{"compound": "VCo3Ga2", "space_group": "P4/mmm, tetragonal", "method": "SOGGA", "lowest optical phonon at the zone centre (negative if imaginary) [cm⁻¹]": 120.2}
{"compound": "NaCu3TiTe4", "space_group": "P-43m, cubic", "method": "r2SCAN+rVV10", "mean electron mass [m_e]": 1.90}
{"compound": "Rh2IrO6", "space_group": "Pnnm, orthorhombic", "method": "r2SCAN", "plasma frequency [eV]": 2.23, "rms Fermi velocity [×10⁵ m/s]": 1.99, "resistivity times mean free path [×10⁻¹⁶ Ω m²]": 21.2, "lowest plasma frequency [eV]": 1.32, "highest plasma frequency [eV]": 3.32, "resistivity times mean free path along best axis [×10⁻¹⁶ Ω m²]": 10.2}
{"compound": "ScRh3Al2", "space_group": "P4/mmm", "method": "r2SCAN", "absorption of a small sphere in water (400 to 700 nm) [μm²/μm³]": 17, "absorption of a small sphere in water (700 to 1350 nm) [μm²/μm³]": 6.0}
{"compound": "CoFe2Se4", "space_group": "C2/m, monoclinic", "method": "r2SCAN", "states at the Fermi level per eV per atom of its element (Co 3d)": 0.59, "states at the Fermi level per eV per atom of its element (Fe 3d)": 0.42, "states at the Fermi level per eV per atom of its element (Se 4p)": 0.21}
{"compound": "AgInGa4S4Se4", "space_group": "P-42m, tetragonal", "system": "+1.5% [110]/[001] shear strain", "method": "PBEsol", "lowest optical phonon at the zone centre (negative if imaginary) [cm⁻¹]": 39.91}
{"compound": "Y2CN2O2", "space_group": "P-3m1, trigonal", "method": "HSE06", "calculated band gap [eV]": 5.2}
{"compound": "CsTl2Sn2Cl7", "space_group": "Imm2", "system": "119Sn Mössbauer spectrum", "method": "r2SCAN+rVV10", "isomer shift against CaSnO3 or SnO2 (Sn) [mm/s]": 3.77, "quadrupole splitting (Sn) [mm/s]": 0.99, "field gradient Vzz (Sn) [×10²¹ V/m²]": -11.9, "field gradient's asymmetry (Sn)": 0.23}
{"compound": "C22H32CdN12O10", "space_group": "P-1", "method": "r2SCAN+rVV10", "volume [Å³/atom]": 9}
{"compound": "Mg14ZnVO16", "space_group": "Pmmm, orthorhombic", "method": "r2SCAN+U", "mean Bader basin volume (Mg) [Å³]": 4.5, "mean Bader basin volume (Zn) [Å³]": 8.4, "mean Bader basin volume (V) [Å³]": 9.3, "mean Bader basin volume (O) [Å³]": 13.8}
{"compound": "LiPH2Se2", "space_group": "C2/m", "method": "HSE06", "calculated least direct gap [eV]": 2.46, "calculated band gap with spin-orbit coupling [eV]": 2.46}
{"compound": "Sn3F8", "space_group": "P21/c", "system": "holes", "method": "HSE06+SOC", "Seebeck coefficient at 300 K (doping 1e+18 per cm³) [μV/K]": 684, "Seebeck coefficient at 300 K (doping 1e+19 per cm³) [μV/K]": 486, "Seebeck coefficient at 300 K (doping 1e+20 per cm³) [μV/K]": 290, "Seebeck coefficient at 300 K (doping 1e+21 per cm³) [μV/K]": 106}